Simulation summary

Within r²SCAN (on a learned potential's structures, which DFT didn't relax again where its forces were small, with any size correction from that potential's own relaxations), CdSiN2 (space group Pna21) is found to have a migration barrier for interstitial Cu along the easiest path of 0.807 eV.
ThNp3O8 (space group Pm-3m) (ion: Cu, by: interstitial, directions: 1) was studied in r²SCAN (on a learned potential's structures, which DFT didn't relax again where its forces were small, with any size correction from that potential's own relaxations), where its migration barrier for interstitial Cu along the easiest path equals 2.46 eV.